First-principles data

6H-ZnSe [P6_3mc] / r²SCAN (remark: signs depend on the cell's orientation) / Pockels coefficient (r33) -2.79 pm/V / Pockels coefficient (r13) 1.35 pm/V / Pockels coefficient (r51) 1.34 pm/V
In3AsP2 [Cc] / r2SCAN and r2SCAN+rVV10 (remark: signs depend on the cell's orientation) / Pockels coefficient (r51) -1.58 pm/V / Pockels coefficient (r13) -1.57 pm/V / Pockels coefficient (r31) 0.02 pm/V / Pockels coefficient (r53) 0.01 pm/V
ZnAl2TeSe3 [P1] / r2SCAN and r2SCAN+rVV10 (remark: signs depend on the cell's orientation) / Pockels coefficient (r31) -0.37 pm/V / Pockels coefficient (r51) 0.36 pm/V / Pockels coefficient (r42) -0.35 pm/V / Pockels coefficient (r33) -0.28 pm/V / Pockels coefficient (r22) -0.12 pm/V / Pockels coefficient (r62) -0.09 pm/V
KCd(NO2)3 [R3] / r²SCAN (remark: signs depend on the cell's orientation) / Pockels coefficient (r33) 2.58 pm/V / Pockels coefficient (r13) 2.33 pm/V / Pockels coefficient (r51) 1.40 pm/V / Pockels coefficient (r41) -1.37 pm/V / Pockels coefficient (r22) -0.62 pm/V / Pockels coefficient (r11) -0.30 pm/V